Simulation summary

Task: estimate the r2SCAN+rVV10 result for ScYAlN3 (P3m1).
Answer: cell volume 68.19 Å³ and number of formula units Z 1

Task: estimate the PBE result for Heusler ScNi2Al.
Answer: cell volume (16 atoms) 222.4 Å³